| formula | space group | theory | result |
|---|---|---|---|
| CdGaAsS | Pmm2 | HSE | cell volume (Z = 3) 289.4 Å³; volume per atom 24.12 Å³ |
| AgGaSeS | Cc | r2SCAN+rVV10 | cell volume V 363.7 Å³; number of formula units Z 4; volume per atom 22.73 Å³ |
| PbFe₂I₆ | C2/m | r2SCAN+rVV10 | unit cell volume (Z = 2) 641.3 Å³; volume per atom 35.63 Å³ |
| spinel ZnGa2O4 | Fd-3m | r²SCAN | volume of the unit cell 581.8 Å³; number of atoms in the cell 56; volume per atom 10.39 Å³ |